Y-Ni-Au compound Y2Ni2Au (Cmmm) by r2SCAN meta-GGA (remark: metallic, and in good metals electrons carry most of the heat) => ratio of bulk to shear moduli (K/G) 3.18, longitudinal sound velocity 4.07 km s⁻¹, transverse sound velocity 1.92 km s⁻¹, mean sound speed 2.16 km s⁻¹, TD 240 K, minimum phonon thermal conductivity 0.62 W/(m K)
cesium thallium selenide (Cs3TlSe3) (C2/m) by r²SCAN+rVV10 => heat of formation -1.12 eV atom⁻¹
VN2F4 (P-1) by r²SCAN+D3(BJ) => min. optical phonon freq. at Γ (imag. as negative) 26.75 cm^-1
Tl2AcSbTe4 (P2/m) by r²SCAN+rVV10 => avg. Bader vol. (Tl) 33.0 Å³, avg. Bader vol. (Ac) 27.3 Å³, avg. Bader vol. (Sb) 26.7 Å³, avg. Bader vol. (Te) 43.6 Å³
Ti5Mn4Al (P4/mmm) by r2SCAN meta-GGA => real part of the dielectric constant at a wavelength of 633 nm 7.5, Im(ε) at 633 nm 26
SrZnO2 (Pnma), O vacancy, site 4c at 0.05 0.25 0.74 by r²SCAN with HSE06 band edges (remark: further charges may be stable) => (+1/+2) CTL above the VBM 2.22 eV, (+1/+2) CTL below the CBM 1.62 eV, (0/+1) CTL above the VBM 2.43 eV, (0/+1) CTL below the CBM 1.41 eV
strontium cobalt scandium oxide (Sr2CoScO5) (P21) by r²SCAN+U => 3d-projected electron count per Co site in the occupied bands 6.9, occupied Co 3d band center relative to the valence band maximum -4.15 eV, 3d-projected electron count per Sc site in the occupied bands 1.2, occupied Sc 3d band center relative to the valence band maximum -1.87 eV, 2p-projected electron count per O site in the occupied bands 5.2, occupied O 2p band center relative to the valence band maximum -1.64 eV
Y8SiP3Te4 (R-3m) by r²SCAN+rVV10 => DOS(EF) (with SOC) 0.34 per eV per atom
sodium thallium cobalt oxide (Na4Tl3CoO8) (R-3m) by r²SCAN+SOC => band gap Eg including spin-orbit coupling (r2SCAN) 1.06 eV
In4GeSb2Te (I-42m), electrons by r²SCAN+SOC (remark: The undoped crystal's own electrons and holes change the coefficient by 10 μV/K or more up to 10¹⁸ per cm³ at 600 K and up to 10¹⁹ at 900 K, and the second set's often at heavier doping and lower temperature too. Those values hang on the gap, and on giving electrons and holes the same relaxation time. r2SCAN usually makes a gap too narrow. HSE06 gives these bands a gap of 0.22 eV) => Seebeck coefficient S at T = 600 K and doping concentration 1e+18 cm⁻³ -86 μV/K, Seebeck coefficient S at T = 600 K and doping concentration 1e+19 cm⁻³ -74 μV/K
Nd3Si2O8Cl (C2/c) by r2SCAN meta-GGA => n-type DOS effective mass 1.3 m_e, effective density of states at the conduction band edge at 300 K 3.6e+19 per cm³, energy separation to the next conduction band 0.13 eV, effective hole mass 4.5 m_e, density of states effective mass of holes 6.5 m_e, effective density of states for holes at T = 300 K 4.1e+20 per cm³
nickel iron aluminum telluride (NiFe2AlTe2) (P63/mmc) by r2SCAN meta-GGA => minimum plasma frequency over all directions 0.61 eV, free-carrier plasma frequency along the direction where it is highest 2.01 eV, unscreened plasma frequency along a 2.01 eV, b-axis plasma frequency 2.01 eV, intraband plasma frequency for c-axis polarisation 0.61 eV, root mean square Fermi velocity 2.52 10⁵ m/s
barium platinum oxide (Ba4PtO) (Cmcm) by r2SCAN meta-GGA => bulk modulus B0 16 GPa
sodium strontium uranium telluride (Na2SrUTe4) (I-4m2) by r²SCAN+rVV10 => atomic volume 33.2 Å³/atom
LaCuTeS (P21/c) by r2SCAN meta-GGA => electron Fröhlich coupling constant 0.855, polaron binding energy for electrons 19 meV, polaron effective mass m*p (electron) 0.49 m_e, hole polaron coupling constant (Froehlich alpha) 0.831, hole polaron stabilization energy 19 meV, polaron-renormalized hole effective mass 0.50 m_e
Hf-Zr-Ni-Bi compound Hf2ZrNi4Bi4 (I-42m), for T = 600 K by r2SCAN meta-GGA => phonon thermal conductivity along the a axis 3.5 W/(m K), lattice thermal conductivity along the b axis 3.5 W/(m K), c-axis lattice thermal conductivity 3.4 W/(m K)
HfSn3S6Se2 (P3m1) by r²SCAN50 => calculated widest DOS gap near the Fermi level EF 3.537 eV, calculated HOMO-LUMO gap 3.537 eV
thallium titanium oxide (Tl2TiO5) (C2/m) by HSE06 hybrid DFT => heat of formation -1.56 eV atom⁻¹
rhodium iron antimonide (Rh2FeSb) (I4/mmm) by r2SCAN meta-GGA => imaginary part of the dielectric constant due to interband transitions at 3 eV 17, imaginary part of the dielectric constant due to interband transitions at 5 eV 7.4
Gd-Cr-Al compound GdCr4Al8 (I4/mmm) by r2SCAN meta-GGA => calculated Eg 0.00 eV
zincblende GaAs, Mo_{i} diffusion, charge state 0 by r2SCAN meta-GGA (remark: If the spin changes on the way, to 4 unpaired electrons, the barrier in r2SCAN could be as low as 1.26 eV; If the spin changes on the way, to 4 unpaired electrons, the barrier in HSE06 could be as low as 1.27 eV; If the spin changes on the way, to 2 unpaired electrons, the barrier in r2SCAN in the smaller cell could be as low as 1.69 eV) => migration energy Em for 3D transport 2.06 eV
Al3BC3 (P63cm), B vacancy, site 4b at 1/3 2/3 0.26 by r²SCAN with HSE06 band edges (remark: further charges may be stable) => number of unpaired spins in charge state +3 0.00, number of unpaired spins in charge state +2 1, number of unpaired spins in charge state 0 1, number of unpaired spins in charge state -1 0.00, number of unpaired spins in charge state -2 1, number of unpaired spins in charge state -3 0.00
c-Zr3N4 (I-43d) by r2SCAN meta-GGA => ratio of bulk to shear moduli (K/G) 1.77, longitudinal sound velocity 6.95 km s⁻¹, transverse sound velocity 3.95 km s⁻¹, mean sound speed 4.39 km s⁻¹, TD 586 K, minimum phonon thermal conductivity 1.7 W/(m K)
Mg-Rh-Zn compound Mg2Rh4Zn3 (C2/m) by r2SCAN meta-GGA => imaginary part of the dielectric constant due to interband transitions at 0.5 eV 65, imaginary part of the dielectric constant due to interband transitions at 0.75 eV 58, imaginary part of the dielectric constant due to interband transitions at 1 eV 41, imaginary part of the dielectric constant due to interband transitions at 1.25 eV 36, imaginary part of the dielectric constant due to interband transitions at 1.5 eV 30, imaginary part of the dielectric constant due to interband transitions at 2 eV 17
GeSi2 (I41/amd), +0.8% (001) biaxial strain by DFT (PBEsol) => atomic volume 21.0 Å³/atom
zirconium tin selenide (Zr3Sn2Se8) (C2/m), antisite zirconium on the tin sublattice (Zr_{Sn}), Δμ at the growth limit of lowest defect ΔHf by r²SCAN+rVV10 with HSE06 band edges (remark: further charges may be stable) => ΔEf(q = +2) with the Fermi energy at the VBM -0.38 eV, ΔEf(q = +1) with the Fermi energy at the VBM 0.51 eV, ΔEf(q = 0) with the Fermi energy at the VBM 1.41 eV
CeTcPH (P4/nmm) by r2SCAN meta-GGA => Vzz(Tc) 10.4 ×10²¹ V/m², electric field gradient asymmetry η at the technetium nucleus 0.00, absolute value of the nuclear quadrupole coupling constant of technetium 32.4 MHz, frequency of the uppermost Tc NQR line 5.40 MHz, Vzz(P) 0.54 ×10²¹ V/m², electric field gradient asymmetry η at the phosphorus nucleus 0.00
As2SeS2 (P21/c) by r²SCAN+rVV10 and r²SCAN => electron Fröhlich coupling constant 0.691, polaron binding energy for electrons 18 meV, polaron effective mass m*p (electron) 0.66 m_e, hole polaron coupling constant (Froehlich alpha) 0.733, hole polaron stabilization energy 19 meV, polaron-renormalized hole effective mass 0.81 m_e
Pb2GeTa4O13 (P21) by G0W0 with spin-orbit coupling => calculated Eg 4.17 eV
manganese sulfide (MnS2) (Fd-3m) by r2SCAN meta-GGA => reflectance (λ = 450 nm) 39 %, reflectance (λ = 550 nm) 43 %, reflectance (λ = 633 nm) 48 %, reflectance (λ = 650 nm) 49 %
sodium tantalum niobium nitride (Na3Ta2NbN6) (C2/m) by r2SCAN meta-GGA => binding energy per atom relative to free atoms (SOC included) 5.52 eV atom⁻¹
Ba2PdTiO6 (Fm-3m) by r2SCAN meta-GGA => 5p-projected electron count per Ba site in the occupied bands 5.9, occupied Ba 5p band center relative to the valence band maximum -10.09 eV, 4d-projected electron count per Pd site in the occupied bands 7.9, occupied Pd 4d band center relative to the valence band maximum -3.95 eV, 3d-projected electron count per Ti site in the occupied bands 2.1, occupied Ti 3d band center relative to the valence band maximum -3.16 eV